holmium iron cobalt arsenide Ho5Fe18CoAs12 (P-62m) | r²SCAN (remark: 4f moments left out) | magnetic moment 0.00 μB per formula unit